{"compound": "V12PtSi3", "space_group": "#47", "method": "r2SCAN", "spectral width of the hyperbolic regime [eV]": 0.00, "interband ε2 averaged over 800–2500 nm": 60}
{"compound": "YIr2Al4", "space_group": "#62", "method": "r2SCAN", "spectral width of the hyperbolic regime [eV]": 0.00, "interband ε2 averaged over 800–2500 nm": 45}
{"compound": "Rh3PtSn4", "space_group": "Pm", "method": "r2SCAN", "spectral width of the hyperbolic regime [eV]": 0.00, "interband ε2 averaged over 800–2500 nm": 24}
{"compound": "ScInGa2", "space_group": "P4/mmm", "method": "r2SCAN", "spectral width of the hyperbolic regime [eV]": 0.00, "interband ε2 averaged over 800–2500 nm": 29}
{"compound": "SrPt4Ga6", "space_group": "#187", "method": "r2SCAN", "spectral width of the hyperbolic regime [eV]": 0.00, "interband ε2 averaged over 800–2500 nm": 54}
{"compound": "Ba3Pt2Sn4", "space_group": "C2/m", "method": "r2SCAN", "spectral width of the hyperbolic regime [eV]": 0.22, "interband ε2 averaged over 800–2500 nm": 18}
{"compound": "Sc4Cu2AuAl", "space_group": "#166", "method": "r2SCAN", "spectral width of the hyperbolic regime [eV]": 0.00, "interband ε2 averaged over 800–2500 nm": 26}
{"compound": "Zr2B", "space_group": "#160", "method": "r2SCAN", "spectral width of the hyperbolic regime [eV]": 0.00, "interband ε2 averaged over 800–2500 nm": 44}
{"compound": "Sc2Zn2Al", "space_group": "#71", "method": "r2SCAN", "spectral width of the hyperbolic regime [eV]": 0.00, "interband ε2 averaged over 800–2500 nm": 40}
{"compound": "K2Mg5In3", "space_group": "#139", "method": "r2SCAN", "spectral width of the hyperbolic regime [eV]": 0.43, "interband ε2 averaged over 800–2500 nm": 26}
{"compound": "Y2Ir3PdSi4", "space_group": "#115", "method": "r2SCAN", "spectral width of the hyperbolic regime [eV]": 0.00, "interband ε2 averaged over 800–2500 nm": 42}
{"compound": "SrCaAuGa", "space_group": "Amm2", "method": "r2SCAN", "spectral width of the hyperbolic regime [eV]": 0.00, "interband ε2 averaged over 800–2500 nm": 26}
{"compound": "Y5Rh6In", "space_group": "#71", "method": "r2SCAN", "spectral width of the hyperbolic regime [eV]": 0.00, "interband ε2 averaged over 800–2500 nm": 41}
{"compound": "Cu2ZnSbS4", "space_group": "I-42m", "method": "r2SCAN", "spectral width of the hyperbolic regime [eV]": 0.17, "interband ε2 averaged over 800–2500 nm": 4.2}
{"compound": "Ca3PtSn3Ge2", "space_group": "P-62m", "method": "r2SCAN", "spectral width of the hyperbolic regime [eV]": 0.00, "interband ε2 averaged over 800–2500 nm": 25}
{"compound": "Pd4CuZn8", "space_group": "Pmm2", "method": "r2SCAN", "spectral width of the hyperbolic regime [eV]": 0.00, "interband ε2 averaged over 800–2500 nm": 41}
{"compound": "Sc3Ti2NbN6", "space_group": "C2/m", "method": "r2SCAN", "spectral width of the hyperbolic regime [eV]": 0.06, "interband ε2 averaged over 800–2500 nm": 16}
{"compound": "Mg5AgIn2Ga2", "space_group": "#127", "method": "r2SCAN", "spectral width of the hyperbolic regime [eV]": 0.00, "interband ε2 averaged over 800–2500 nm": 81}
{"compound": "SrZn2In3", "space_group": "#12", "method": "r2SCAN", "spectral width of the hyperbolic regime [eV]": 0.00, "interband ε2 averaged over 800–2500 nm": 52}
{"compound": "Sr2Pd9Sn4", "space_group": "#164", "method": "r2SCAN", "spectral width of the hyperbolic regime [eV]": 0.00, "interband ε2 averaged over 800–2500 nm": 24}
{"compound": "Sn6PTe3S2", "space_group": "#12", "method": "r2SCAN+rVV10", "spectral width of the hyperbolic regime [eV]": 0.00, "interband ε2 averaged over 800–2500 nm": 17}
{"compound": "La4Ni2Cu5", "space_group": "P2/m", "method": "r2SCAN", "spectral width of the hyperbolic regime [eV]": 0.00, "interband ε2 averaged over 800–2500 nm": 40}
{"compound": "Ni3As", "space_group": "Cmcm", "method": "r2SCAN", "spectral width of the hyperbolic regime [eV]": 0.00, "interband ε2 averaged over 800–2500 nm": 50}
{"compound": "CaSc2Cu9", "space_group": "R-3m", "method": "r2SCAN", "spectral width of the hyperbolic regime [eV]": 0.00, "interband ε2 averaged over 800–2500 nm": 48}
{"compound": "Nb14ZnSn", "space_group": "P4/mmm", "method": "r2SCAN", "spectral width of the hyperbolic regime [eV]": 0.00, "interband ε2 averaged over 800–2500 nm": 53}
{"compound": "Y5PdAu4", "space_group": "#123", "method": "r2SCAN", "spectral width of the hyperbolic regime [eV]": 0.00, "interband ε2 averaged over 800–2500 nm": 27}
{"compound": "Ba3Pd6In5", "space_group": "Immm", "method": "r2SCAN", "spectral width of the hyperbolic regime [eV]": 0.00, "interband ε2 averaged over 800–2500 nm": 34}
{"compound": "Pt2As", "space_group": "C2/m", "method": "r2SCAN", "spectral width of the hyperbolic regime [eV]": 0.00, "interband ε2 averaged over 800–2500 nm": 43}
{"compound": "LaAu2Sn2", "space_group": "I4/mmm", "method": "r2SCAN", "spectral width of the hyperbolic regime [eV]": 0.29, "interband ε2 averaged over 800–2500 nm": 25}
{"compound": "LaMg11Ni", "space_group": "C2/m", "method": "r2SCAN", "spectral width of the hyperbolic regime [eV]": 0.00, "interband ε2 averaged over 800–2500 nm": 53}
{"compound": "Ca2YMg2", "space_group": "Cmmm", "method": "r2SCAN", "spectral width of the hyperbolic regime [eV]": 0.00, "interband ε2 averaged over 800–2500 nm": 29}
{"compound": "Ag2Zn2Al", "space_group": "#15", "method": "r2SCAN", "spectral width of the hyperbolic regime [eV]": 0.00, "interband ε2 averaged over 800–2500 nm": 13}